First-principles data

Crystal, Space group, Theory, Remark, Result
FeSb2 (iron diantimonide), I4/mcm, DFT (r2SCAN), not the ground state, total spin moment 2.41 μB/formula unit
ZrCrN2, P4/mmm, DFT-PBE, another spin order may be lower, magnetic moment 2.89 μB/formula unit
SrNiRuO6, C2, r2SCAN+U, -, magnetic moment per formula unit 2.00 μB
V2Fe2PtNi3, I4mm, DFT-PBEsol, another spin order may be lower, total magnetic moment 6.02 μB/formula unit
Ni4Al3Si, Im-3m, DFT (r2SCAN), -, M_tot 0.00 μB per formula unit
Hf13Mo3N16, P3m1, DFT (r2SCAN), -, magnetic moment per formula unit 0.00 μB
MgAlH5, C222_1, DFT (r2SCAN), -, total magnetic moment 0.00 μB/formula unit
Ta2AuAl3, P6_3/mmc, DFT (r2SCAN), -, net magnetic moment per f.u. 0.00 μ_B
TiCu3, P4/nmm, DFT (r2SCAN), -, total magnetic moment 0.00 μB per formula unit
La5ZnIn4, P4/mmm, DFT (r2SCAN), -, net moment 0.01 μB/formula unit
Na3MnI2Cl3, P2/m, r2SCAN+U, the magnetic order is undecided, magnetic moment 5.00 μB/formula unit
NaTl2Ba(BO3)3, R3, DFT (r2SCAN), -, total magnetic moment per formula unit 0.00 μB
GeI3Cl, R3m, r2SCAN+rVV10, -, total spin moment per formula unit 0.00 μB
Zn5Al, P63/mmc, r2SCAN+rVV10, -, net moment per formula unit 0.00 μB
Pu6Tl2C, Fm-3m, DFT (r2SCAN), -, total spin moment per formula unit 34.31 μB
InAl3Te4, P63mc, r2SCAN+rVV10, -, total magnetic moment 0.00 μB/formula unit
Fr2NaAmF6, Fm-3m, DFT (r2SCAN), -, magnetic moment per formula unit 6.0 μB
BaMg4PbSb2, P4/mmm, HSEsol, -, magnetic moment 0.00 μB/formula unit
Na2MnS6, R-3, DFT (r2SCAN), -, total spin moment per formula unit 0.00 μB
Dy3Sc2S6, C2/m, DFT (r2SCAN), 4f moments left out, total magnetic moment per formula unit 0.00 μB
Rb2Ac2PaSe6, C2/m, r2SCAN+rVV10, -, total magnetic moment 1.00 μB per formula unit
InAlN2, P3m1, r2SCAN+rVV10, -, magnetic moment 0.00 μB per formula unit
SrRuFeGe2, I-4m2, DFT-PBEsol, -, net magnetic moment 1.62 μB/formula unit
Au2Sn3, Pnma, r2SCAN+rVV10, -, net moment 0.00 μB/formula unit